Simulation summary

Calculations on Hf14Sn in R-3, rhombohedral with r2SCAN meta-GGA yield a bulk modulus K of 109 GPa.
Calculations on InC in Fm-3m (on the lattice of InN) with DFT (PBEsol) yield a bulk modulus K of 202 GPa.